Crystal & Symmetry & Theory & Remark & E$_{ad}$ of N using RPBE [eV] \\
\hline
LaRu$_2$Si & Cmcm, orthorhombic & RPBE & −0.82 eV and −0.68 eV on other faces & -0.96 \\